Calculated properties

crystal; space group; method; result
CeFeGe₂; #63; MS0; volume of the conventional unit cell (16 atoms) 282.1 Å³
niobium arsenide; #194; DFT (PBEsol); volume of the conventional unit cell (4 atoms) 69.52 Å³
AgPd₁₁ScSm₁₂Sn₁₁; #38; DFT (r2SCAN); volume of the conventional unit cell (144 atoms) 3270 Å³
NaCl-type scandium phosphide; -; DFT (PBE); volume of the conventional unit cell (8 atoms) 149.9 Å³
NNiZn; #123; vdW-DF2; volume of the conventional unit cell (3 atoms) 36.82 Å³
CdNPb₂Sb; #123; DFT (LDA); "volume of the conventional unit cell 112.7 Å³; number of formula units Z 1"
Ag₂S₄ScY; #35; DFT (r2SCAN); volume of the conventional unit cell (16 atoms) 329.0 Å³
MgCu2-type BaRh₂; -; DFT (PBE); volume of the conventional unit cell (Z = 8) 495.1 Å³